| formula | space group | method | result | expt. |
|---|---|---|---|---|
| tetragonal BiCoO3 | - | HSE06 | largest sphere-integrated Co moment magnitude 2.80 μB; largest sphere-integrated O moment magnitude 0.37 μB | ordered moment 3.24 μB (tetragonal perovskite, for Co, 5 K, neutron powder diffraction) |
| Li2AgUCl8 | No. 2 | HSE06 | largest sphere-integrated U moment magnitude 1.06 μB | - |
| Ca2MgSbO6 | No. 14 | HSE06 | largest sphere-integrated O moment magnitude 0.23 μB | - |
| Bi4Al7CrO18 | P2 | HSE06 | largest sphere-integrated Cr moment magnitude 2.43 μB | - |
| 1T-Li2MnO2 | - | HSE06 | largest sphere-integrated Mn moment magnitude 4.29 μB | - |
| PdPtSbO6 | No. 15 | HSE06 | largest sphere-integrated Pd moment magnitude 0.62 μB | - |
| AgMn5Br12 | C2/m | HSE06 | largest sphere-integrated Mn moment magnitude 4.56 μB; largest sphere-integrated Ag moment magnitude 0.31 μB; largest sphere-integrated Br moment magnitude 0.19 μB | - |
| Fe(OH)Cl | No. 14 | HSE06 | largest sphere-integrated Fe moment magnitude 3.42 μB | - |
| Y(SeO3)2 | No. 14 | HSE06 | largest sphere-integrated O moment magnitude 0.18 μB | - |
| Ba2InO4 | No. 139 | HSE06 | largest sphere-integrated O moment magnitude 0.31 μB | - |
| Ca2CeMoO6 | No. 14 | HSE06 | largest sphere-integrated Mo moment magnitude 1.07 μB; largest sphere-integrated Ce moment magnitude 0.10 μB | - |
| CsRb2AgF5 | No. 71 | HSE06 | largest sphere-integrated Ag moment magnitude 0.63 μB | - |
| Cs3Fe2Br8 | No. 12 | HSE06 | largest sphere-integrated Fe moment magnitude 3.96 μB; largest sphere-integrated Br moment magnitude 0.14 μB | - |
| Li2CeSnS4 | No. 10 | HSE06 | largest sphere-integrated Ce moment magnitude 0.98 μB | - |
| Cs4Bi2CuCl12 | No. 12 | HSE06 | largest sphere-integrated Cu moment magnitude 0.64 μB | - |
| La4CeP5 | No. 87 | HSE06 | largest sphere-integrated Ce moment magnitude 0.99 μB | - |